Calculated properties

Crystal & Space group & Case & Theory & r2SCAN plasma energy including any spin-orbit correction [eV] \\
\hline
BaPt2SnBi & P21/m & - & the bands' velocities (r2SCAN, with PBEsol's spin-orbit correction) & 2.91 \\
Zr4Mo3Re5 & P-6m2 & spin-orbit: if heavy & the bands' velocities (r2SCAN, with PBEsol's spin-orbit correction) & 3.09 \\